DFT results

Pb2VO4 (space group #139) | optB86b-vdW (remark: other calculations of this phase find no net moment) | magnetic moment 0.97 μB per formula unit
TiH2 (space group #194) | DFT-r2SCAN | total magnetic moment 0.00 μB/formula unit